Within r2SCAN meta-GGA, Er₅Zr₃N₈ (space group R3̄m) is found to have a 300 K resistivity of 8-nm-wide square nanowires from r2SCAN, corrected for spin-orbit interaction where applicable of 33.1 μΩ-cm, a τ_Drude (300 K, r2SCAN, SOC-corrected where applicable) of 10.2 fs, a resistivity due to phonon scattering at 77 K, calculated with Ziman's formula of 1.03 μΩ-cm, a plasma frequency ωp (r²SCAN, with any spin-orbit correction) of 5.71 eV, a d ln ρe-ph/dT at T = 300 K (r2SCAN, SOC-corrected where applicable) of 0.465 % per K and a ρ_max/ρ_min over directions (r2SCAN, SOC-corrected where applicable) of 1.01.

Within r2SCAN meta-GGA, Ni₂AsSe (space group P6̄m2) (spin-orbit: if heavy) is found to have a 300 K resistivity of 8-nm-wide square nanowires from r2SCAN, corrected for spin-orbit interaction where applicable of 36.2 μΩ-cm.

Within r2SCAN meta-GGA, Ru₃Al₂Si (space group Immm) (spin-orbit: if heavy) is found to have a 300 K resistivity of 8-nm-wide square nanowires from r2SCAN, corrected for spin-orbit interaction where applicable of 14.3 μΩ-cm.

cobalt monogermanide (space group P6̄2m) (spin-orbit: if heavy) was studied in r2SCAN meta-GGA, where its 300 K resistivity of 8-nm-wide square nanowires from r2SCAN, corrected for spin-orbit interaction where applicable equals 4.1 μΩ-cm.

Within r2SCAN meta-GGA, In₃Se₄ (space group R3̄m) (spin-orbit: if heavy) is found to have a 300 K resistivity of 8-nm-wide square nanowires from r2SCAN, corrected for spin-orbit interaction where applicable of 93.4 μΩ-cm.

Sm₃ZnO (space group Cmcm) was studied in r2SCAN meta-GGA, where its 300 K resistivity of 8-nm-wide square nanowires from r2SCAN, corrected for spin-orbit interaction where applicable equals 99.3 μΩ-cm, its τ_Drude(300 K) equals 7.09 fs, its ρph(77 K) from Ziman's formula (r2SCAN, with any SOC correction) equals 19.30 μΩ-cm, its intraband plasma energy at the r2SCAN level equals 2.66 eV, its d ln ρe-ph/dT at T = 300 K (r2SCAN, SOC-corrected where applicable) equals 0.350 % per K and its ρ_max/ρ_min over directions (r2SCAN, SOC-corrected where applicable) equals 1.47.